DFT results

## TbBiV2W2O12 in Pc
r2SCAN+U results
Young's modulus: 218 GPa

## amorphous Si53H47 at 1.778 g/cm³
r2SCAN+rVV10 results
remark: a learned potential made the glass
Young's modulus: 48.873 GPa
mean coordination: 3.994
mean bond length: 2.339 Å
formation energy: 0.160 eV/atom
pressure: 1.468 GPa

## amorphous Si42C34N24 at 2.856 g/cm³
r2SCAN+rVV10 results
remark: a learned potential made the glass
Young's modulus: 264.234 GPa
mean coordination: 3.610
mean bond length: 1.804 Å
formation energy: -0.209 eV/atom
pressure: -1.210 GPa